Calculated properties

Compound & Symmetry & Case & Functional & Enthalpy difference with respect to the Pmmm structure [meV/atom] \\
\hline
KBaI2Br & P4/mmm & at 1.5 GPa & PET-OMat-S (machine-learned potential) & 43.63 \\